Simulation summary

## TiRh5As (titanium rhodium arsenide) (#123)
r2SCAN results
principal component of the electric field gradient at the titanium site: -1.02 ×10²¹ V/m²
η of the EFG at Ti: 0.00
magnitude of the Ti quadrupole coupling constant: 6.09 MHz
highest pure quadrupole resonance frequency of titanium: 1.30 MHz
principal component of the electric field gradient at the arsenic site: 4.62 ×10²¹ V/m²
η of the EFG at As: 0.00

## Sn2Ca6NS (#225)
r2SCAN+rVV10 results
principal component of the electric field gradient at the calcium site: -6.69 ×10²¹ V/m²
η of the EFG at Ca: 0.00
magnitude of the Ca quadrupole coupling constant: 6.60 MHz
highest pure quadrupole resonance frequency of calcium: 1.41 MHz
principal component of the electric field gradient at the tin site: 0.00 ×10²¹ V/m²
principal component of the electric field gradient at the nitrogen site: 0.00 ×10²¹ V/m²

## CuSbF6 (#163)
r2SCAN results
principal component of the electric field gradient at the copper site: -1.25 ×10²¹ V/m²
η of the EFG at Cu: 0.00
magnitude of the Cu quadrupole coupling constant: 6.63 MHz
highest pure quadrupole resonance frequency of copper: 3.32 MHz
principal component of the electric field gradient at the antimony site: -1.05 ×10²¹ V/m²
η of the EFG at Sb: 0.00

## NbRuRhGe (niobium ruthenium rhodium germanide) (#119)
r2SCAN results
principal component of the electric field gradient at the niobium site: -4.15 ×10²¹ V/m²
η of the EFG at Nb: 0.00
magnitude of the Nb quadrupole coupling constant: 32.1 MHz
highest pure quadrupole resonance frequency of niobium: 5.36 MHz
principal component of the electric field gradient at the ruthenium site: -1.01 ×10²¹ V/m²
η of the EFG at Ru: 0.00

## LaPdCuAl5 (Imm2)
r2SCAN results
principal component of the electric field gradient at the lanthanum site: 11.1 ×10²¹ V/m²
η of the EFG at La: 0.18
magnitude of the La quadrupole coupling constant: 55.3 MHz
highest pure quadrupole resonance frequency of lanthanum: 11.8 MHz
principal component of the electric field gradient at the palladium site: 2.34 ×10²¹ V/m²
η of the EFG at Pd: 0.67

## C11H8Cl2N2OZn (#15)
r2SCAN+rVV10 results
principal component of the electric field gradient at the chlorine site: 11.1 ×10²¹ V/m²
η of the EFG at Cl: 0.06
magnitude of the Cl quadrupole coupling constant: 21.9 MHz
highest pure quadrupole resonance frequency of chlorine: 11.0 MHz

## VMnRh4Ga2 (P4/mmm)
r2SCAN results
principal component of the electric field gradient at the vanadium site: -5.52 ×10²¹ V/m²
η of the EFG at V: 0.00
magnitude of the V quadrupole coupling constant: 6.94 MHz
highest pure quadrupole resonance frequency of vanadium: 1.49 MHz
principal component of the electric field gradient at the manganese site: -0.11 ×10²¹ V/m²
η of the EFG at Mn: 0.00

## SrMg2Bi2 (I4/mmm)
r2SCAN+rVV10 results
principal component of the electric field gradient at the strontium site: 0.72 ×10²¹ V/m²
η of the EFG at Sr: 0.00
magnitude of the Sr quadrupole coupling constant: 5.32 MHz
highest pure quadrupole resonance frequency of strontium: 0.887 MHz
principal component of the electric field gradient at the magnesium site: 0.34 ×10²¹ V/m²
η of the EFG at Mg: 0.00

## Ca12Co7FeO24 (P2)
r2SCAN+U results
principal component of the electric field gradient at the iron site: -6.49 ×10²¹ V/m²
η of the EFG at Fe: 0.00

## Cu3Se2 (copper selenide) (#113)
r2SCAN results
principal component of the electric field gradient at the selenium site: 5.57 ×10²¹ V/m²
η of the EFG at Se: 0.83

## TaV5Ir2 intermetallic (#115)
r2SCAN results
principal component of the electric field gradient at the tantalum site: 21.5 ×10²¹ V/m²
η of the EFG at Ta: 0.00
magnitude of the Ta quadrupole coupling constant: 1650 MHz
highest pure quadrupole resonance frequency of tantalum: 354 MHz

## CsGdCoO3 (cesium gadolinium cobalt oxide) (#63)
r2SCAN+U results
principal component of the electric field gradient at the cesium site: 8.92 ×10²¹ V/m²
η of the EFG at Cs: 0.17
magnitude of the Cs quadrupole coupling constant: 0.740 MHz
highest pure quadrupole resonance frequency of cesium: 0.158 MHz
principal component of the electric field gradient at the gadolinium site: 21.4 ×10²¹ V/m²
η of the EFG at Gd: 0.61

## Th2CH2 (#164)
r2SCAN results
principal component of the electric field gradient at the hydrogen site: 0.00 ×10²¹ V/m²

## Hf3Zr3AlSb2 (P-62m)
r2SCAN results
principal component of the electric field gradient at the antimony site: 1.85 ×10²¹ V/m²
η of the EFG at Sb: 0.00
magnitude of the Sb quadrupole coupling constant: 24.3 MHz
highest pure quadrupole resonance frequency of antimony: 7.30 MHz

## Na3Pb2NpS6 (sodium lead neptunium sulfide) (#12)
r2SCAN results
principal component of the electric field gradient at the lead site: 1.61 ×10²¹ V/m²
η of the EFG at Pb: 0.29

## Y2NiAl3 (P63/mmc)
r2SCAN results
principal component of the electric field gradient at the aluminum site: 1.26 ×10²¹ V/m²
η of the EFG at Al: 0.77
magnitude of the Al quadrupole coupling constant: 4.45 MHz
highest pure quadrupole resonance frequency of aluminum: 1.22 MHz